Computed values

| crystal | space group | theory | remark | result |
|---|---|---|---|---|
| Al₂GaN₃ | P3m1, no. 156 | r2SCAN | - | unit cell volume (Z = 2) 128.8 Å³ |
| Mg₈Ni₁₅O₂₄Rh | Cmm2, no. 35 | r2SCAN+U | - | cell volume (Z = 2) 889.9 Å³ |
| GeSnO4 | P-4m2 | revPBE | - | unit cell volume 68.84 Å³; number of formula units Z 1; volume per atom 11.47 Å³ |
| Br₃HgRb | C2/m, no. 12 | PBEsol | - | volume of the conventional unit cell 721.4 Å³; number of formula units Z 4 |
| HfNiAgAl | F-43m | PBEsol | - | cell volume (Z = 4) 245.4 Å³ |
| O₅Sb₂ | P2₁/c, no. 14 | r2SCAN | - | unit cell volume (Z = 2) 160.2 Å³ |
| Ag₄Si | I4̄2m, no. 121 | r2SCAN | - | unit cell volume 180.6 Å³; number of formula units Z 2; volume per atom 18.06 Å³ |
| skutterudite As₁₂LaOs₄ | - | r2SCAN | - | unit cell volume (34 atoms) 630.7 Å³ |
| BrF5 | Cmc21 | r2SCAN+D3(BJ) | - | unit cell volume 355.7 Å³; number of formula units Z 4; volume per atom 14.82 Å³ |
| O₆Sn₂TiZr | R3m, no. 160 | PBEsol | - | conventional cell volume (hexagonal axes) 400.8 Å³; number of formula units Z 3 |
| AsClSe | C2/m, no. 12 | r2SCAN+D3(BJ) | - | unit cell volume (12 atoms) 295.2 Å³ |
| CoMn₂O₄ | Fd3̄m, no. 227 | PBEsol | not the ground state | cell volume 531.4 Å³; number of formula units Z 8 |
| tetragonal perovskite O₃PbTi | - | HSE06 | - | unit cell volume (Z = 1) 67.90 Å³ |
| Ti4ON3 | Pm-3m | r2SCAN | - | volume of the conventional unit cell (Z = 1) 76.08 Å³ |
| BiC₃Ti₄ | R3̄m, no. 166 | PBEsol | - | unit cell volume (hexagonal axes, Z = 3) 306.2 Å³ |
| Co2AgCu2In | P3m1 | PET-OMat-S (machine-learned potential) | - | unit-cell volume (Z = 1) 83.34 Å³ |
| STl₂ | P6₃/mmc, no. 194 | r2SCAN+rVV10 | - | volume of the unit cell (6 atoms) 182.8 Å³ |
| ScAgGe2 | P4/mmm | r2SCAN | - | unit-cell volume 71.36 Å³; number of atoms in the cell 4; volume per atom 17.84 Å³ |
| GeO₄Si | P2₁, no. 4 | PBE | - | cell volume V 173.3 Å³; number of formula units Z 2 |
| Y3Sc2AlN6 | P3m1 | PET-OMAD-S (machine-learned potential) | - | conventional cell volume (12 atoms) 146.6 Å³ |
| Cs2ZrF6 | P-3m1 | mBEEF | - | unit cell volume (9 atoms) 184.0 Å³ |
| La₂O₆S | C2/c, no. 15 | r2SCAN | - | cell volume (Z = 4) 495.7 Å³ |
| Sc₄Zn | C2/m, no. 12 | r2SCAN | - | unit cell volume 451.4 Å³; number of formula units Z 4; volume per atom 22.57 Å³ |
| BiMgO₄Zn | Imma, no. 74 | r2SCAN | - | volume of the conventional unit cell 355.0 Å³; number of formula units Z 4; volume per atom 12.68 Å³ |